## hexagonal YCu3Ga2 in P63/mmc, no. 194, (10-10) face, film thickness 3.5 Å
r²SCAN results
electron work function: 4.06 eV

## trigonal Zr6CN in P-31c, no. 163, (2-1-12) face, a half-occupied layer of C termination above 2 Zr
r²SCAN results
electron work function: 3.68 eV